{"compound": "Pt8B2P", "space_group": "C2/m", "method": "r²SCAN", "energy above hull [meV/atom]": 46, "cohesive energy [eV/atom]": 5.83, "states at Fermi level [per eV per atom]": 0.41, "unenhanced Sommerfeld coefficient [mJ/(mol K²)]": 10.8, "density [g/cm³]": 17.1, "formation energy with spin-orbit coupling [eV/atom]": -0.226}
{"compound": "Nb2RhIr", "space_group": "P4/mmm", "method": "r²SCAN", "energy above hull [meV/atom]": 26, "cohesive energy [eV/atom]": 6.88, "states at Fermi level [per eV per atom]": 0.78, "unenhanced Sommerfeld coefficient [mJ/(mol K²)]": 7.36, "density [g/cm³]": 12.69, "formation energy with spin-orbit coupling [eV/atom]": -0.527}